Computed values

In4 Y3 Zr1 (P4/mmm, tetragonal) by DFT (r2SCAN) -> number of 4d electrons per yttrium atom in filled states 2.1, centroid of the occupied Y 4d PDOS (EF = 0) -2.06 eV, number of 4d electrons per zirconium atom in filled states 3.1, centroid of the occupied Zr 4d PDOS (EF = 0) -1.69 eV, number of 5s electrons per indium atom in filled states 1.1, centroid of the occupied In 5s PDOS (EF = 0) -6.03 eV
Ca2 Mg3 Y1 (P4/mmm, tetragonal) by DFT (r2SCAN) -> number of 4d electrons per yttrium atom in filled states 2.6, centroid of the occupied Y 4d PDOS (EF = 0) -1.01 eV